Simulation summary

| compound | symmetry | theory | result |
|---|---|---|---|
| LiCa2NTe | P4/mmm, No. 123 | PET-MAD-S 1.6+D3(BJ) (machine-learned potential) | unit cell volume (Z = 1) 99.14 Å³; volume per atom 19.83 Å³ |
| Ba2PbSnO6 | Fm-3m, No. 225 | DFT-PBEsol | volume of the unit cell 594.2 Å³; number of atoms in the cell 40 |
| NiAs-type IrSn | P63/mmc | revTPSS | volume of the unit cell 76.27 Å³; number of formula units Z 2 |
| Sc4SnCSb | Cmcm, No. 63 | DFT-r2SCAN | cell volume (Z = 4) 589.1 Å³ |
| WP | I41md, No. 109 | DFT-PBE | unit cell volume 117.5 Å³; number of atoms in the cell 8 |
| TiGa2Al3 | P-4m2, No. 115 | DFT-PBEsol | cell volume V 98.50 Å³; number of atoms in the cell 6 |
| Cu9Si12CO32F6 | P-1, No. 2 | r²SCAN+U+rVV10 | conventional cell volume 747.0 Å³; number of atoms in the cell 60; volume per atom 12.45 Å³ |
| Ti4Si | Pbcm | DFT-r2SCAN | volume of the conventional unit cell (20 atoms) 332.6 Å³ |
| KScSSe | P3m1, No. 156 | PET-OMat-S (machine-learned potential) | unit cell volume 108.9 Å³; number of formula units Z 1 |
| Fe2P5O16 | P2/c | DFT-r2SCAN | conventional cell volume (Z = 2) 622.8 Å³; volume per atom 13.54 Å³ |
| RaSnCl6 | R-3, No. 148 | DFT-r2SCAN | volume of the conventional unit cell (hexagonal axes, Z = 3) 657.5 Å³; volume per atom 27.40 Å³ |
| Ge6PbTe8 | R-3, No. 148 | r²SCAN+rVV10 | volume of the conventional unit cell (hexagonal axes) 1381 Å³; number of atoms in the cell 45 |
| Sr4Ni2O7 | Cmce, No. 64 | PBE+U | unit cell volume (52 atoms) 741.0 Å³ |
| Ag3AlS4 | Pc, No. 7 | PET-OMat-S (machine-learned potential) | unit cell volume (16 atoms) 359.4 Å³; volume per atom 22.46 Å³ |
| Nb2CS MAX phase | - | DFT-r2SCAN | unit cell volume (8 atoms) 110.5 Å³; volume per atom 13.81 Å³ |
| MgCoB | P4/nmm | r²SCAN+rVV10 | unit-cell volume 68.70 Å³; number of formula units Z 2 |
| LuNiPb | Pnma, No. 62 | DFT-r2SCAN | unit cell volume (12 atoms) 240.8 Å³ |
| BeZn2Se3 | Immm, No. 71 | DFT-PBEsol | unit cell volume 204.9 Å³; number of formula units Z 2; volume per atom 17.08 Å³ |
| Gd2TlP2 | Cmc21, No. 36 | PBE+U | unit-cell volume (Z = 4) 489.0 Å³; volume per atom 24.45 Å³ |
| GaAl2P3 | I-4m2, No. 119 | PET-OMat-S (machine-learned potential) | unit cell volume 250.5 Å³; number of formula units Z 2 |
| NiCuAl4 | C2/m, No. 12 | r²SCAN+rVV10 | unit cell volume (12 atoms) 162.7 Å³; volume per atom 13.56 Å³ |
| Ca2PtAu3 | R-3m, No. 166 | r²SCAN-L | unit-cell volume (hexagonal axes) 375.6 Å³; number of formula units Z 3 |
| Al2CO | P-6m2, No. 187 | SevenNet-l3i5 (machine-learned potential) | unit cell volume 42.73 Å³; number of atoms in the cell 4 |
| NaLi5Ga7AlSb2Te12 | P1, No. 1 | DFT-r2SCAN | unit-cell volume 838.9 Å³; number of formula units Z 1; volume per atom 29.96 Å³ |